Q: What does PBE+U give for In<sub>2</sub>Mn<sub>2</sub>Ga<sub>2</sub>O<sub>9</sub> (Pbam)?
A: The cell volume V is 363.9 Å³ and the number of atoms in the cell is 30.

Q: What does r2SCAN+rVV10 give for BaGeF6 (R-3m)?
A: The cell volume V (hexagonal axes) is 325.7 Å³ and the number of atoms in the cell is 24.

Task: estimate the r2SCAN result for NaAgBaFeV<sub>2</sub>O<sub>8</sub> (P3m1).
Answer: cell volume V (Z = 1) 181.0 Å³

Task: estimate the HSE06 result for TiNiGa (P-62m).
Answer: cell volume V (9 atoms) 122.6 Å³ and volume per atom 13.62 Å³

Q: What does PBEsol give for La<sub>2</sub>CoO<sub>4</sub> (I4/mmm)?
A: The cell volume V (14 atoms) is 179.7 Å³.

Q: What does r2SCAN give for AgCuSb<sub>2</sub>Se<sub>4</sub> (P2<sub>1</sub>/m)?
A: The cell volume V (16 atoms) is 410.4 Å³.

Task: estimate the PBEsol result for Ti<sub>3</sub>TaNb<sub>2</sub>GeSi<sub>2</sub> (Ima2).
Answer: cell volume V (36 atoms) 564.5 Å³

Q: What does EAM (force field) give for Ta<sub>3</sub>W (Immm)?
A: The cell volume V is 139.1 Å³ and the number of formula units Z is 2.

Task: estimate the r2SCAN+U+rVV10 result for lithium manganese(III) oxide (P2<sub>1</sub>).
Answer: cell volume V (8 atoms) 74.24 Å³ and volume per atom 9.280 Å³

Q: What does r2SCAN give for NaEu(CO<sub>3</sub>)<sub>2</sub> (R-3)?
A: The cell volume V (hexagonal axes) is 372.0 Å³ and the number of atoms in the cell is 30.

Q: What does r2SCAN+D3(BJ) give for bismuth tellurochloride (P6<sub>3</sub>mc)?
A: The cell volume V (Z = 2) is 198.4 Å³.

Q: What does r2SCAN+U give for Li<sub>4</sub>NpO<sub>5</sub> (I4/m)?
A: The cell volume V is 195.8 Å³ and the number of atoms in the cell is 20.